Calculated properties

Y7Sn3C2 (I4/mmm) was studied in r2SCAN meta-GGA, where its unit cell volume (Z = 2) equals 599.8 Å³ and its volume per atom equals 24.99 Å³.